First-principles data

r2SCAN gives Mg12Ni2Sn3 in I4/mmm a density of 3.60 g cm⁻³, a formation energy with respect to competing phases of 59 meV/atom, a cohesive energy per atom of 2.45 eV atom⁻¹ and a D(E_F) of 0.34 per eV per atom.
r2SCAN gives Ga5IrBa5 in P-6m2 a density of 6.40 g cm⁻³, a cohesive energy per atom of 3.23 eV atom⁻¹ and a D(E_F) of 0.64 per eV per atom.
r2SCAN predicts that GaIn2Mn3Y3 in P-62m has a density of 5.97 g cm⁻³, a formation energy with respect to competing phases of 25 meV/atom, a cohesive energy per atom of 3.72 eV atom⁻¹ and a D(E_F) of 0.42 per eV per atom.
PBE predicts that CuV3O7 in C2 has a density of 4.10 g cm⁻³, a formation energy with respect to competing phases of 50 meV/atom, a cohesive energy per atom of 5.84 eV atom⁻¹ and a D(E_F) of 0.42 per eV per atom.
r²SCAN+rVV10 predicts that Cd2Ca2KP3 in R-3m has a density of 3.68 g cm⁻³, a formation energy with respect to competing phases of 36 meV/atom and a cohesive energy per atom of 3.16 eV atom⁻¹.
PBEsol gives Cd2SeS in Cm a density of 5.265 g cm⁻³, a ⟨d_NN⟩ of 2.557 angstrom, a unit cell dimension a of 15.56 angstrom, a unit-cell parameter b of 4.219 angstrom, a c lattice constant of 7.304 angstrom and a β angle of the conventional unit cell of 117.9 °.
r²SCAN+rVV10 predicts that Na3VO4·3H2O in R3 has a density of 2.54 g cm⁻³, a formation energy with respect to competing phases of -28 meV/atom and a cohesive energy per atom of 4.19 eV atom⁻¹.
r2SCAN predicts that silver aluminum disulfide (AgAlS2) in P3m1 has a density of 4.50 g cm⁻³, a formation energy with respect to competing phases of 74 meV/atom and a cohesive energy per atom of 3.93 eV atom⁻¹. Measurements on AgAlS2 (chalcopyrite, I-42d) find a density of 3.94 g/cm³.
r²SCAN+U gives VCr2O6 in P42/mnm a density of 4.81 g cm⁻³, a formation energy with respect to competing phases of 39 meV/atom and a D(E_F) of 0.16 per eV per atom.
r2SCAN gives NbTi5 in P-62m a density of 5.34 g cm⁻³, a formation energy with respect to competing phases of 35 meV/atom, a cohesive energy per atom of 4.94 eV atom⁻¹ and a D(E_F) of 1.23 per eV per atom.
r2SCAN predicts that natisite-type lithium titanosilicate has a density of 3.11 g cm⁻³, a formation energy with respect to competing phases of -16 meV/atom and a cohesive energy per atom of 5.92 eV atom⁻¹.
PBE gives PdMg in P4/mmm a density of 6.72 g cm⁻³, a cohesive energy per atom of 3.33 eV atom⁻¹ and a D(E_F) of 0.32 per eV per atom.